Calculated properties

tetragonal NbFe2Rh3 (P4/mmm, No. 123) by r2SCAN (remark: the magnetic order is undecided) -> magnetic moment 6.1 μB/formula unit
PdPb2 (I4/mcm) by r²SCAN+rVV10 -> magnetic moment per formula unit 0.00 μB
monoclinic Ca2FePdO6 (P21/c, No. 14) by r²SCAN+U -> net moment 0.00 μB/formula unit
trigonal SrCa2RuH8 (P-3m1, No. 164) by r2SCAN -> total magnetic moment 0.00 μB per formula unit
trigonal Co3CuNi2 (P3m1, No. 156) by r2SCAN (remark: another spin order may be lower) -> net magnetic moment 6.69 μB/formula unit
cubic Ni2MnGa (Fm-3m, No. 225) by BEEF-vdW -> magnetic moment 4.29 μB/formula unit
hexagonal Pt2GaSb (P-6m2, No. 187) by r²SCAN+rVV10 -> magnetic moment 0.00 μB/formula unit
orthorhombic KScRu2O6 (Imm2, No. 44) by BEEF-vdW (remark: another spin order may be lower) -> total magnetic moment 3.92 μB per formula unit
tetragonal KCuS (P4/nmm, No. 129) by r2SCAN -> magnetic moment 0.00 μB/formula unit
rhombohedral Al3RuO6 (R32, No. 155) by r2SCAN -> total magnetic moment per formula unit 0.00 Bohr magnetons
orthorhombic CdBeO2 (Pca21, No. 29) by r2SCAN -> total spin moment 0.00 μB per formula unit
TlNiGaF6 (P312) by r²SCAN+rVV10 (remark: another spin order may be lower) -> magnetic moment 2.00 μB/formula unit
rhombohedral Fe5Co3 (R32, No. 155) by PBEsol (remark: another spin order may be lower) -> total magnetic moment per formula unit 17.74 Bohr magnetons
tetragonal Ba3Mn4Hg2As4 (I4/mmm, No. 139) by r2SCAN -> magnetic moment 0.00 μB per formula unit
LuScNi2B8 (Amm2) by r2SCAN -> net moment 0.00 μB/formula unit
monoclinic SnGeO4 (P21/c, No. 14) by r²SCANh -> magnetic moment 0.00 μB per formula unit